{"compound": "amorphous Ge23Sb18Te59", "method": "r2SCAN+D3", "remark": "a learned potential made the glass", "formation energy [eV/atom]": 0.019}